With DFT (r2SCAN), we obtain for ZrGeSb (P4/nmm, #129) a (1/ρ)(dρ/dT) at 300 K of 0.36 % per K, a resistivity ρ at T = 77 K of 3.4 μΩ cm, a 300 K resistivity of a 8 nm line along the most conductive of the three axes of 37 μΩ cm, a current-weighted electron mean free path at 300 K of 8.9 nm, a Drude scattering time τ at 300 K of 11 fs and an electronic thermal conductivity from the Wiedemann–Franz law at 300 K of 32 W/(m·K).
Calculations on HgTb (Pm-3m, #221) with DFT (r2SCAN) yield a (1/ρ)(dρ/dT) at 300 K of 0.34 % per K, a resistivity ρ at T = 77 K of 10 μΩ cm, a 300 K resistivity of a 8 nm line along the most conductive of the three axes of 58 μΩ cm, a current-weighted electron mean free path at 300 K of 3.7 nm, a Drude scattering time τ at 300 K of 5.2 fs and an electronic thermal conductivity from the Wiedemann–Franz law at 300 K of 16 W/(m·K).
Calculations on SnTi2C MAX phase (P6_3/mmc, #194) with PBEsol + spin-orbit coupling yield a (1/ρ)(dρ/dT) at 300 K of 0.42 % per K, a resistivity ρ at T = 77 K of 1.3 μΩ cm, a 300 K resistivity of a 8 nm line along the most conductive of the three axes of 21 μΩ cm, a current-weighted electron mean free path at 300 K of 11 nm, a Drude scattering time τ at 300 K of 18 fs and an electronic thermal conductivity from the Wiedemann–Franz law at 300 K of 54 W/(m·K).
With PBEsol + spin-orbit coupling, we obtain for ordered SrSnAs0.5P0.5 (P4mm, #99) a (1/ρ)(dρ/dT) at 300 K of 0.34 % per K, a resistivity ρ at T = 77 K of 8.5 μΩ cm, a 300 K resistivity of a 8 nm line along the most conductive of the three axes of 57 μΩ cm, a current-weighted electron mean free path at 300 K of 7.0 nm, a Drude scattering time τ at 300 K of 7.8 fs and an electronic thermal conductivity from the Wiedemann–Franz law at 300 K of 19 W/(m·K).
Calculations on Pd2MgCa2 (Immm, #71) with DFT (r2SCAN) yield a (1/ρ)(dρ/dT) at 300 K of 0.36 % per K, a resistivity ρ at T = 77 K of 1.3 μΩ cm, a 300 K resistivity of a 8 nm line along the most conductive of the three axes of 18 μΩ cm, a current-weighted electron mean free path at 300 K of 21 nm, a Drude scattering time τ at 300 K of 26 fs and an electronic thermal conductivity from the Wiedemann–Franz law at 300 K of 100 W/(m·K).
With PBEsol + spin-orbit coupling, we obtain for HfTiN2 (I41/amd) a (1/ρ)(dρ/dT) at 300 K of 0.41 % per K, a resistivity ρ at T = 77 K of 2.3 μΩ cm, a 300 K resistivity of a 8 nm line along the most conductive of the three axes of 24 μΩ cm, a current-weighted electron mean free path at 300 K of 3.5 nm, a Drude scattering time τ at 300 K of 4.3 fs and an electronic thermal conductivity from the Wiedemann–Franz law at 300 K of 35 W/(m·K).
Calculations on MgSc3O (Pm-3m, #221) with DFT (r2SCAN) yield a (1/ρ)(dρ/dT) at 300 K of 0.40 % per K, a resistivity ρ at T = 77 K of 2.4 μΩ cm, a 300 K resistivity of a 8 nm line along the most conductive of the three axes of 57 μΩ cm, a current-weighted electron mean free path at 300 K of 8.1 nm, a Drude scattering time τ at 300 K of 22 fs and an electronic thermal conductivity from the Wiedemann–Franz law at 300 K of 26 W/(m·K).
With DFT (r2SCAN), we obtain for Sn5Y2 (Pmmn, #59) a (1/ρ)(dρ/dT) at 300 K of 0.35 % per K, a resistivity ρ at T = 77 K of 5.0 μΩ cm, a 300 K resistivity of a 8 nm line along the most conductive of the three axes of 31 μΩ cm, a current-weighted electron mean free path at 300 K of 7.6 nm, a Drude scattering time τ at 300 K of 9.1 fs and an electronic thermal conductivity from the Wiedemann–Franz law at 300 K of 29 W/(m·K).